DFT results

With r2SCAN meta-GGA, we obtain for cubic CuPd5Se8 (F-43m) (remark: metallic, and in good metals electrons carry most of the heat) a Pugh's ductility index (B/G) of 4.43, a longitudinal sound velocity of 4.12 km/s, a S-wave velocity V_S of 1.71 km/s, a v_m of 1.94 km/s, a Debye temperature T_D of 210 K and a theoretical minimum κ_L of 0.56 W/(m K).